DFT results

| Compound | Space group | Method | Result |
|---|---|---|---|
| Rb3Be2PaO6 | P-3m1 | r²SCAN | 2p-projected electron count per O site in the occupied bands 4.9; occupied O 2p band centre relative to the VBM -1.81 eV |
| C10H18CuN4O14P4 | P-1 | r²SCAN+rVV10 | 2p-projected electron count per C site in the occupied bands 2.7; occupied C 2p band centre relative to the VBM -5.29 eV; 3p-projected electron count per P site in the occupied bands 1.3; occupied P 3p band centre relative to the VBM -5.70 eV; 2p-projected electron count per O site in the occupied bands 5.0; occupied O 2p band centre relative to the VBM -3.51 eV |